rhombohedral Sr$_2$Pd$_3$In [R$\bar{3}$m, #166] by DFT-r2SCAN => magnetic moment 0.00 μB per formula unit